Simulation summary

| Compound | Symmetry | Method | Mean interband ε2 from 800 to 2500 nm |
|---|---|---|---|
| orthorhombic Gd<sub>2</sub>Rh<sub>2</sub>Cd | No. 71 | r²SCAN | 30 |